W2Rh3Pt3 (Pm, #6) | DFT (r2SCAN) | average W Bader charge: 1.27 e | average Rh Bader charge: -0.23 e | average Pt Bader charge: -0.62 e
Ni3Rh3Cu (P63/m, #176) | DFT (r2SCAN) | average Ni Bader charge: 0.11 e | average Rh Bader charge: -0.17 e | average Cu Bader charge: 0.17 e